{"formula": "Co4ZnAl5", "sg": "P4/mmm", "xc": "DFT-r2SCAN", "calculated energy gap [eV]": 0.00}
{"formula": "NiN2Se2", "sg": "C2/m", "case": "hole carriers", "xc": "HSE06 + SOC", "highest power factor normalised by the relaxation time at 300 K [×10¹⁰ W/(m K² s)]": 5.9, "highest power factor normalised by the relaxation time at 600 K [×10¹⁰ W/(m K² s)]": 10, "highest power factor normalised by the relaxation time at 900 K [×10¹⁰ W/(m K² s)]": 12}